Calculated properties

Crystal & Symmetry & Theory & Result \\
\hline
Ba3LaO4 & C2/m & DFT (r2SCAN) & r2SCAN resistivity of a square wire of width 8 nm at 300 K, including any spin-orbit correction 58.9 μΩ cm; Drude relaxation time at 300 K (r2SCAN, with any spin-orbit correction) 11.9 fs; Ziman resistivity ρ$_e$-ph at T = 77 K (r²SCAN plus SOC correction, if any) 4.10 μΩ cm; ħω_p (r²SCAN) 3.52 eV; r2SCAN phonon-limited temperature coefficient of resistivity α at 300 K with any correction for spin-orbit coupling 0.385 % per K; ratio of worst-direction to best-direction resistivity in r2SCAN, after any SOC correction 1.19 \\
Nb$_2$B$_3$ & Cmcm & DFT (r2SCAN) & r2SCAN resistivity of a square wire of width 8 nm at 300 K, including any spin-orbit correction 18.4 μΩ cm; Drude relaxation time at 300 K (r2SCAN, with any spin-orbit correction) 12.9 fs; Ziman resistivity ρ$_e$-ph at T = 77 K (r²SCAN plus SOC correction, if any) 0.82 μΩ cm; r²SCAN intraband plasma frequency with spin-orbit coupling correction, if any 5.67 eV; r2SCAN phonon-limited temperature coefficient of resistivity α at 300 K with any correction for spin-orbit coupling 0.458 % per K; resistivity anisotropy ρ$_{max}$/ρ$_{min}$ 1.85 \\